With r²SCAN, we obtain for YbCdPb [P6̄2m] a highest lattice vibrational frequency of 135 cm⁻¹, a mean phonon frequency of 76 cm⁻¹, a ΘD from the first moment of the phonon DOS of 146 K, a maximum phonon gap of 0 cm⁻¹, a ZPVE of 14.1 meV per atom and a specific heat at constant volume at 298 K of 0.150 J/g·K.

Calculations on Zr2TiSnS6Se2 [Cm] with BEEF-vdW yield a density of states within about 0.4 eV of the Fermi energy of 0.139 states/eV per atom.

Calculations on an Ag₃Sn contact to germanium (001) with r²SCAN yield an interfacial energy γ of 0.71 J m-2.

With r2SCAN+U shifted to the HSE06 gap, we obtain for La₂FeGaO₆ [P2₁/c] a principal refractive index at 589 nm (axis nearly normal to the ab plane) of 2.19, a principal refractive index at 589 nm (10° from b) of 2.19 and an index of refraction at 589 nm along a principal axis tilted 10° from a of 2.22.